Compound & Symmetry & System & Method & Remark & Result \\
\hline
vertical PtSTe/MoₓW₁₋ₓS₂ (x = 0.5) heterostructure of monolayers & - & - & r2SCAN+rVV10 & - & binding energy 16.16 meV/Å²; spacing 3.65 Å; interface dipole -0.112 eV \\
amorphous HfO₂–TiO₂ (59 mol% HfO₂, 41 mol% TiO₂) & - & - & r2SCAN with HSE06's shift & a learned potential made the glass & calculated Tauc gap 4.184 eV; refractive index at 633 nm 2.213 \\
CuPd(110) on Si2N2O(110) (sinoite structure) & - & - & r2SCAN+rVV10 & - & spacing 1.77 Å \\
wurtzite InSb & P63mc & - & r2SCAN + spin-orbit coupling & The undoped crystal's own electrons and holes change the coefficient by 10 μV/K or more up to 10¹⁹ per cm³ at 300 K, up to 10¹⁹ at 600 K and up to 10¹⁹ at 900 K, and the second set's often at heavier doping and lower temperature too. Those values, of which some even have their sign reversed, hang on the gap, and on giving electrons and holes the same relaxation time. r2SCAN can close a real gap. HSE06 gives these bands a gap of 0.12 eV & undoped conductivity over relaxation time (a, 300 K) 0.34 ×10¹⁸ per Ω m s; undoped conductivity over relaxation time (a, 600 K) 0.92 ×10¹⁸ per Ω m s; undoped conductivity over relaxation time (a, 900 K) 1.8 ×10¹⁸ per Ω m s; undoped conductivity over relaxation time (c, 300 K) 0.25 ×10¹⁸ per Ω m s; undoped conductivity over relaxation time (c, 600 K) 0.82 ×10¹⁸ per Ω m s; undoped conductivity over relaxation time (c, 900 K) 1.5 ×10¹⁸ per Ω m s \\
Zn₄CdS₂Te₃ & No. 160 & +1.6% biaxial strain in the (10-10) plane & WC & - & calculated smallest direct gap 0.328 eV \\
MnLiC & No. 70 & - & r2SCAN meta-GGA & - & nearest neighbours (Mn–C) 1.97 Å; nearest neighbours (Li–C) 2.11 Å \\
zircon-type hafnium orthosilicate & - & interstitial Na, in the growth that favours it most & r2SCAN with HSE06 band edges & - & formation energy with Fermi level at valence band top (charge +1) -1.32 eV; formation energy with Fermi level at valence band top (charge 0) 5.00 eV \\
tetragonal SrSnO3 & I4/mcm & Sn on Sr's site, in the growth that favours it most & r2SCAN with HSE06 band edges & further charges may be stable & formation energy with Fermi level at valence band top (charge +2) -3.18 eV; formation energy with Fermi level at valence band top (charge +1) -0.81 eV; formation energy with Fermi level at valence band top (charge 0) 1.26 eV \\
Nb₃Y₁₁O₂₄ & No. 1 & - & r2SCAN meta-GGA & - & electron mass (at 4° from [10−1]) 7.2 m_e; electron mass (at 4° from b) 14 m_e \\
PtPd₂Y & No. 123 & - & r2SCAN meta-GGA & - & states at the Fermi level per eV per atom of its element (Y 4d) 0.32; states at the Fermi level per eV per atom of its element (Pd 4d) 0.31; states at the Fermi level per eV per atom of its element (Pt 5d) 0.50 \\
C₄H₆ & No. 12 & - & HSE06+BSE & - & binding energy of the lowest direct exciton 2.259 eV; energy of the lowest bright exciton 4.239 eV; refractive index at 589 nm with excitons 1.777 \\
LiAlGe & F-43m & at 300 K & r2SCAN meta-GGA & - & median free path (heat carriers) 150 nm; median speed (heat carriers) 3.6 km/s; median lifetime (heat carriers) 31 ps \\